First-principles data

trigonal GaPO4(10-12) covered by fcc Al(111), lattice match 2 by r²SCAN+rVV10 (remark: this method failed a lab check: work of separation) => work of separation 1.68 J/m²
Fr2LiAcCl6 in #225 by r²SCAN+rVV10 => field gradient Vzz (Fr) 0.00 ×10²¹ V/m², field gradient Vzz (Li) 0.00 ×10²¹ V/m², field gradient Vzz (Ac) 0.00 ×10²¹ V/m², field gradient Vzz (Cl) 2.01 ×10²¹ V/m², field gradient's asymmetry (Cl) 0.00, quadrupole coupling size (Cl) 3.97 MHz
BaVO2(AsO4) in P21/c, at 600 K by DFT (r2SCAN) => frequency below which heat is carried (50%) 41 cm-1, frequency below which heat is carried (90%) 269 cm-1
Se2F in P1 by r²SCAN+rVV10 => shear modulus 9.8 GPa, Young's modulus 25.0 GPa, Poisson ratio 0.27, density 4.43 g/cm³, hydrostatic bulk modulus 16.7 GPa, universal anisotropy index 3.9